First-principles data

Compound & Space group & Theory & Conduction-band effective mass [m_e] \\
\hline
La3ONS2 & C2/m & r²SCAN & 1.10 \\